DFT results

We ran r2SCAN meta-GGA on SrNiGa (C2/m, #12) and found that its permittivity at 633 nm (ε1) is -4.6 and its permittivity at 633 nm (ε2) is 15.
When Y2W2C3 (C2/m, #12) is calculated with r2SCAN meta-GGA, the permittivity at 633 nm (ε1) is -1.6 and the permittivity at 633 nm (ε2) is 14.